DFT results

With r2SCAN+rVV10 and r2SCAN, we obtain for SnN2Se2 (space group C2/m) a wavenumber of the most intense infrared band of 150 cm^-1, an intensity of the strongest infrared line of 348 km/mol, an infrared intensity sum of 708 km/mol and a largest ωLO among the polar modes of 263 cm^-1.
Calculations on KLaHf2O6 (space group Amm2) with DFT-r2SCAN yield an average volume per atom of 13.7 A^3/atom.
With r2SCAN+rVV10, we obtain for C14H15Br2NO (space group P-1) a C–H nearest-neighbor distance of 1.08 Å, a C–O nearest-neighbor distance of 1.23 Å, a C–N nearest-neighbor distance of 1.36 Å, a distance between nearest carbon atoms of 1.38 Å and a C–Br nearest-neighbor distance of 1.90 Å.
With r2SCAN+rVV10, we obtain for the rubidium chromium titanium selenide Rb2Cr2TiSe6 (space group C2/m) an average Bader volume of Rb of 27.8 Å3, an average Bader volume of Cr of 10.7 Å3, an average Bader volume of Ti of 9.7 Å3 and an average Bader volume of Se of 31.7 Å3.